First-principles data

Task: estimate the r²SCAN result for monoclinic FeMn2V8 (space group C2/m).
Answer: mean Bader charge (V) 0.38 e, mean Bader charge (Mn) -0.90 e and mean Bader charge (Fe) -1.21 e

Q: What does r²SCAN give for orthorhombic Zn9Cu2La3 (space group Immm)?
A: The states at the Fermi level per eV per atom of its element (La 5d) is 1.27, the states at the Fermi level per eV per atom of its element (La 4f) is 0.11, the states at the Fermi level per eV per atom of its element (Cu 3d) is 0.084 and the states at the Fermi level per eV per atom of its element (Zn 3d) is 0.010.

Task: estimate the r²SCAN result for a random alloy of SrZr0.625Hf0.375O3 (space group Pnma).
Answer: volume 13.8 Å³ per atom

Task: estimate the r2SCAN+rVV10 result for triclinic In2FeTeSe3 (space group P1).
Answer: elastic constant (C44) 24.3 GPa, elastic constant (C55) 23.4 GPa, elastic constant (C66) 26.9 GPa, elastic constant (C14) -0.4 GPa, elastic constant (C15) -3.4 GPa and elastic constant (C16) 2.2 GPa